DFT results

Compound, Space group, System, Method, Remark, Result
Pd3Au3Ga2, No. 189, -, DFT-r2SCAN, -, interband ε2 (3 eV) 10; interband ε2 (5 eV) 6.5
PdAu4, C2/m, -, DFT-r2SCAN, -, mean Bader basin volume (Pd) 15.5 Å³; mean Bader basin volume (Au) 17.5 Å³
Ni2SiO4, Fd-3m, "+3% biaxial strain in the (001) plane, other dimensions held", DFT-PBEsol, doubtful, hole mass (harmonic mean over directions) 1.453 m_e
Hf15AgGe16, No. 8, -, DFT-r2SCAN, -, bulk modulus 131 GPa
MgCuAu6, P4/mmm, -, DFT-r2SCAN, -, field gradient Vzz (Mg) 0.03 ×10²¹ V/m²
ordered Cs0.75Li0.25Sn, No. 63, -, DFT-r2SCAN, -, mean Bader charge (Cs) 0.71 e; mean Bader charge (Li) 0.87 e; mean Bader charge (Sn) -0.75 e
SrTiO3, No. 74, Ni atom occupying a Ti lattice site, r²SCAN with HSE06 band edges, "further charges may be stable; By its imaginary polar vibration the perfect crystal would distort at 0 K, and these numbers are for the undistorted form", emission width at 300 K (electron capture at charge 0) 0.67 eV
Mn2CoAlC, P4/mmm, -, DFT-r2SCAN, -, net moment 1.44 μB/atom
CaYRh, No. 107, -, r²SCAN+rVV10, -, nearest neighbours (Y–Rh) 2.84 Å; nearest neighbours (Ca–Rh) 3.05 Å
LiSe, No. 71, -, r²SCAN+D3(BJ), doubtful: it includes the strain energy of another functional's geometry, energy of formation -1.00 eV/atom
La2CF2, No. 164, -, v2-sregTM, -, calculated band gap 0.82 eV
MgPdAu4, No. 12, -, DFT-r2SCAN, -, plasma frequency 6.55 eV; rms Fermi velocity 9.88 ×10⁵ m/s; resistivity times mean free path 11.6 ×10⁻¹⁶ Ω m²; lowest plasma frequency 6.45 eV; highest plasma frequency 6.70 eV; resistivity times mean free path along best axis 10.9 ×10⁻¹⁶ Ω m²
AuSe2O5, C2/c, -, r²SCAN+rVV10, -, "rms displacement at 298 K (Au, a) 0.112 Å; rms displacement at 298 K (Au, b) 0.104 Å; rms displacement at 298 K (Au, c) 0.120 Å; rms displacement at 298 K (Se, a) 0.108 Å; rms displacement at 298 K (Se, b) 0.101 Å; rms displacement at 298 K (Se, c) 0.112 Å"
Cu8Ge, No. 63, -, r²SCAN+rVV10, -, volume 11.7 Å³/atom
Mn3FeSi4(01-12) surface, No. 146, "outermost layer half a plane of Si, subsurface MnSi and Mn", DFT-r2SCAN, -, work function 4.44 eV
amorphous Al53Y47 oxynitride with 35% N, -, -, r²SCAN+rVV10, a learned potential made the glass; this method failed its lab check; its conductivities tend to be low, Allen-Feldman thermal conductivity (100 K) 0.429 W/(m K); Allen-Feldman thermal conductivity (150 K) 0.615 W/(m K); Allen-Feldman thermal conductivity (200 K) 0.752 W/(m K); Allen-Feldman thermal conductivity (250 K) 0.850 W/(m K); Allen-Feldman thermal conductivity (400 K) 1.01 W/(m K); Allen-Feldman thermal conductivity (500 K) 1.06 W/(m K)
Mg7FeSi4O16, P-1, -, r²SCAN+U, -, volume 10.4 Å³/atom
Ta2IrAu, No. 123, -, DFT-r2SCAN, -, unscreened plasma energy of free electrons 6.25 eV; least unscreened plasma energy over polarisations 4.53 eV; lowest plasmon 14.40 eV; plasmonic quality −ε1/ε2 at 633 nm 0.07; sunlight absorbed by an opaque piece 39 %; daylight through a 10 nm film 23 %
Hf5NiSb3, No. 193, -, DFT-r2SCAN, -, field gradient Vzz (Ni) 4.98 ×10²¹ V/m²; field gradient's asymmetry (Ni) 0.00; quadrupole coupling size (Ni) 19.5 MHz; highest NQR line (Ni) 9.75 MHz; field gradient Vzz (Sb) -4.07 ×10²¹ V/m²; field gradient's asymmetry (Sb) 0.83
CdBe2Se3, Fdd2, "interstitial Se, in the growth that favours it most", r²SCAN with HSE06 band edges, -, formation energy with Fermi level at valence band top (charge +2) 1.42 eV; formation energy with Fermi level at valence band top (charge +1) 1.72 eV; formation energy with Fermi level at valence band top (charge 0) 2.30 eV; formation energy with Fermi level at valence band top (charge -2) 7.22 eV
Y3RhIn5, No. 189, -, DFT-r2SCAN, -, resistivity rise at 300 K 0.35 % per K; resistivity at 77 K 5.0 μΩ cm; resistivity of 8nm wire along best of three axes at 300 K 54 μΩ cm; current weighted mean free path at 300 K 11 nm; Drude lifetime at 300 K 19 fs; electronic thermal conductivity by Wiedemann Franz at 300 K 27 W/(m K)
MoF3, No. 182, temperature: 300, Boltzmann equation in the hybrid HSE06, -, "mean width of the phonons, as a share of their frequency, at 300 K by the Boltzmann equation in HSE06 1.52 %; share of the lattice thermal conductivity that is tunnelling between modes at 300 K by the Boltzmann equation in HSE06 2.02 %"
Mg30MnFeO32, No. 123, -, r²SCAN+U, -, "electrons per atom (filled shells, Mn 3d) 5.2; band centre from the valence band top (filled shells, Mn 3d) -2.77 eV; electrons per atom (filled shells, Fe 3d) 6.2; band centre from the valence band top (filled shells, Fe 3d) -3.27 eV; electrons per atom (filled shells, O 2p) 5.5; band centre from the valence band top (filled shells, O 2p) -3.91 eV"
Cu2CdGeTeS3, No. 8, Cu vacancy, r²SCAN with HSE06 band edges, -, transition level above valence band (0/-1) 0.05 eV; transition level below conduction band (0/-1) 1.15 eV
ThOs2B2, Fddd, -, DFT-r2SCAN, -, highest NQR line (Th) 294 MHz; field gradient Vzz (B) -1.19 ×10²¹ V/m²; field gradient's asymmetry (B) 0.86
Rb3KNp2Te6, No. 12, -, r²SCAN+rVV10, -, energy above hull 58 meV/atom; cohesive energy 3.59 eV/atom; density 5.36 g/cm³; formation energy with spin-orbit coupling -1.229 eV/atom
K5AgI4, I4/mmm, -, r²SCAN+rVV10, -, calculated band gap 1.94 eV
Cu2CdGeSe2S2, C2, Al on Ge's site, r²SCAN with HSE06 band edges, -, transition level above valence band (0/-1) 0.05 eV; transition level below conduction band (0/-1) 1.15 eV
VPd2Cu, No. 139, -, PET-OMat-S (machine-learned potential), -, volume 13.9 Å³/atom
TiGeSi, Fdd2, -, DFT-r2SCAN, -, net moment 0.00 μB/atom
Ca3In2O6, Pmc21, -, DFT-r2SCAN, -, highest polar longitudinal frequency 621 cm-1
Hf4C2N, No. 12, -, DFT-r2SCAN, -, volume 13.9 Å³/atom